Simulation summary

GdB3O6 (space group P-1) by HSE06, on the structure from r2SCAN, of the electrons alone, at long wavelengths -> optical index n 1.667, n_max − n_min 0.134